Computed values

## CuMg2V2O8 (P21/c), (10-1) surface, ending in O over O and O, from the bulk band edges
r²SCAN results
surface electron affinity: 6.01 eV